First-principles data

- Ca2TiMoO6 (space group P-1): r²SCAN+U phonon entropy at 50 K 7 J/(mol K), phonon entropy at 100 K 37 J/(mol K), phonon entropy at 200 K 117 J/(mol K), phonon entropy at 298 K 188 J/(mol K), phonon entropy at 600 K 340 J/(mol K), phonon entropy at 1000 K 462 J/(mol K)
- BaFe2(P2O7)2 (space group P-1): r²SCAN+U phonon entropy at 50 K 25 J/(mol K), phonon entropy at 100 K 86 J/(mol K), phonon entropy at 200 K 223 J/(mol K), phonon entropy at 298 K 342 J/(mol K), phonon entropy at 600 K 622 J/(mol K), phonon entropy at 1000 K 865 J/(mol K)
- Li2PdF6 (space group P42/mnm): DFT (r2SCAN) phonon entropy at 50 K 11.7 J/(mol K), phonon entropy at 100 K 44.1 J/(mol K), phonon entropy at 200 K 120.6 J/(mol K), phonon entropy at 298 K 185.4 J/(mol K), phonon entropy at 600 K 324.0 J/(mol K), phonon entropy at 1000 K 434.7 J/(mol K)
- SnCl2·2H2O (space group P21/c): r²SCAN+rVV10 phonon entropy at 50 K 27.0 J/(mol K), phonon entropy at 100 K 70.2 J/(mol K), phonon entropy at 200 K 138.6 J/(mol K), phonon entropy at 298 K 189.0 J/(mol K), phonon entropy at 600 K 294.3 J/(mol K), phonon entropy at 1000 K 384.3 J/(mol K)